Computed values

Within SevenNet-l3i5 (machine-learned potential), GdN [Fm3̄m] is found to have a cell volume V of 124.1 Å³, a number of formula units Z of 4 and a volume per atom of 15.52 Å³.

Within DFT (PBE), Ge2As2STe4 [Cm] is found to have a unit cell volume (18 atoms) of 520.3 Å³.

SnNbO3F [Cc] was studied in hybrid DFT (HSE06), where its unit cell volume (Z = 4) equals 357.4 Å³.

Ti₃O₅F [P4/mmm] was studied in r²SCAN+rVV10, where its unit cell volume equals 93.51 Å³ and its number of formula units Z equals 1.